Simulation summary

CaY2Te4 (P2/m) was studied in r2SCAN+rVV10, where its Bader volume averaged over Ca sites equals 14.7 Å³, its Bader volume averaged over Y sites equals 16.3 Å³ and its Bader volume averaged over Te sites equals 47.8 Å³.